Computed values

Within DFT-r2SCAN, Ba₇ZrB₆O₁₈ (R3̄) is found to have a Ba c-axis RMS displacement at 298 K of 0.100 Å, a root-mean-square displacement of barium perpendicular to the c axis at 298 K of 0.102 Å, a Zr c-axis RMS displacement at 298 K of 0.067 Å, a root-mean-square displacement of zirconium perpendicular to the c axis at 298 K of 0.077 Å, a B c-axis RMS displacement at 298 K of 0.088 Å and a root-mean-square displacement of boron perpendicular to the c axis at 298 K of 0.092 Å. InCoCsF₆ (Imma) was studied in r²SCAN+U, where its effective mass of electrons along the crystallographic b axis equals 0.56 m_e, its me*[100] equals 0.62 m_e and its effective mass of electrons along the crystallographic c axis equals 0.64 m_e. Mo₂Ho₂C₃ (C2/m) was studied in DFT-r2SCAN, where its unscreened plasma energy of the conduction electrons equals 2.62 eV, its smallest eigenvalue of the unscreened plasma frequency tensor equals 2.06 eV, its energy of the lowest-lying plasmon equals 17.54 eV, its αs (opaque sample) equals 52 %, its visible light transmittance of a 10 nm film equals 32 % and its hyperbolic spectral bandwidth Δ(ħω) equals 0.00 eV. a Bi₂TmO₄Br(102) slab (P4/mmm) (terminated by O over O and Bi) was studied in DFT-r2SCAN, where its vertical relaxation of surface oxygen (negative towards the centre of the slab) equals -0.27 Å. Within DFT-PBEsol, CaAl2O4 (P21/m) (+2.4% uniaxial strain along [100]) is found to have a static dielectric constant κ of 11.0. Within r²SCAN+rVV10, ZrUSe₄ (C2/m) is found to have a minimum zirconium–selenium bond distance d_min of 2.68 Å and a minimum uranium–selenium bond distance d_min of 2.82 Å. Within DFT-r2SCAN, ScLiO₂ (I4₁/amd) is found to have a compression modulus of 131 GPa. GaCo₄Fe₃ (P4/mmm) was studied in DFT-r2SCAN, where its stiffness coefficient c11 equals 382 GPa, its stiffness coefficient c12 equals 84.0 GPa, its stiffness coefficient c13 equals 154 GPa, its stiffness coefficient c33 equals 301 GPa, its stiffness coefficient c44 equals 151 GPa and its stiffness coefficient c66 equals 77.5 GPa. Within r²SCAN + SOC, mobile electrons in Ti₂O₉P₂ (P1̄) (remark: The electrons are so heavy that they may hop rather than move in bands, which the calculation assumes) is found to have a S (600 K, doping 1e+18 cm⁻³) of -862 μV K⁻¹, a S (600 K, doping 1e+19 cm⁻³) of -664 μV K⁻¹, a S (600 K, doping 1e+20 cm⁻³) of -466 μV K⁻¹ and a S (600 K, doping 1e+21 cm⁻³) of -271 μV K⁻¹. Pt₂MnTa (P4/mmm) was studied in DFT-r2SCAN, where its net spin moment equals 0.50 μB/atom. Within r²SCAN + SOC, SnAuLa (P6₃mc) (remark: The undoped crystal's own electrons and holes change the coefficient by 10 μV/K or more up to 10²⁰ per cm³ at 300 K, up to 10²⁰ at 600 K and up to 10²⁰ at 900 K, and the second set's often at heavier doping and lower temperature too. Those values, of which some even have their sign reversed, hang on the overlap, and on giving electrons and holes the same relaxation time. r2SCAN can close a real gap) is found to have a relaxation-time-normalized electrical conductivity of the undoped crystal parallel to the a axis at 300 K of 17 ×10¹⁸ per Ω m s, a relaxation-time-normalized electrical conductivity of the undoped crystal parallel to the a axis at 600 K of 21 ×10¹⁸ per Ω m s, a relaxation-time-normalized electrical conductivity of the undoped crystal parallel to the a axis at 900 K of 27 ×10¹⁸ per Ω m s, an intrinsic electrical conductivity in the c direction divided by the relaxation time at 300 K of 6.2 ×10¹⁸ per Ω m s, an intrinsic electrical conductivity in the c direction divided by the relaxation time at 600 K of 11 ×10¹⁸ per Ω m s and an intrinsic electrical conductivity in the c direction divided by the relaxation time at 900 K of 18 ×10¹⁸ per Ω m s. Within r²SCAN+U+rVV10, In₃MnBr₅ (I4/mcm) is found to have a separation of the two highest valence bands in the VBM spin channel of 0.00 eV.